Al7C in R-3 / r2SCAN / net magnetic moment: 0.00 μB/formula unit
Ga4Fe2Sc in I4/mmm / r2SCAN (remark: another spin order may be lower) / net magnetic moment: 4.55 μB/formula unit
AlCr3 in Fm-3m / WC (remark: doubtful) / net magnetic moment: 2.96 μB/formula unit
CdI2-type titanium ditelluride / optB86b-vdW / net magnetic moment: 0.00 μB/formula unit
sodium yttrium sulfide in R-3m / r2SCANh / net magnetic moment: 0.00 μB/formula unit
Zr2Ba2O5 in P4/mmm / r2SCAN / net magnetic moment: 0.00 μB/formula unit
MnLi2Cl6 in P2_1/c / r2SCAN+U / net magnetic moment: 3.00 μB/formula unit
FeMo3Nb4 in Pmmm / r2SCAN / net magnetic moment: 0.00 μB/formula unit
Cd4Se3S in Pmn2_1 / r2SCAN / net magnetic moment: 0.00 μB/formula unit
orthorhombic FeMnP / r2SCAN / net magnetic moment: 4.0 μB/formula unit
OsMg2Y3 in Cmmm / r2SCAN / net magnetic moment: 0.00 μB/formula unit
RhSrAs in P2_13 / r2SCAN / net magnetic moment: 0.00 μB/formula unit
WAg2CaS4 in Imma / r2SCAN / net magnetic moment: 0.00 μB/formula unit
Heusler SnNi2V in Fm-3m / HSE06 (remark: other calculations of this phase find no net moment) / net magnetic moment: 2.42 μB/formula unit
Fe2Pd2Pt in Immm / r2SCAN / net magnetic moment: 7.5 μB/formula unit
Sc2GeS5 in P-1 / r2SCAN+rVV10 / net magnetic moment: 0.00 μB/formula unit
SnCaSr in F-43m / r2SCAN / net magnetic moment: 0.00 μB/formula unit
Pd6NiCoSi4 in P-62m / r2SCAN / net magnetic moment: 0.00 μB/formula unit
K2MnF6 in Fm-3m / PBE / net magnetic moment: 0.00 μB/formula unit
Ag2Y7CaSi6As4 in R3m / r2SCAN / net magnetic moment: 0.00 μB/formula unit
SrFeP in P63/mmc / r2SCAN / net magnetic moment: 0.00 μB/formula unit
Re4Ca3Ge4 in I-43m / PBEsol / net magnetic moment: 0.00 μB/formula unit
CrFeCu2O4 in P2/m / r2SCAN+U (remark: the magnetic order is undecided) / net magnetic moment: 2.0 μB/formula unit
AgGaSiO4 in R3c / r2SCAN / net magnetic moment: 0.00 μB/formula unit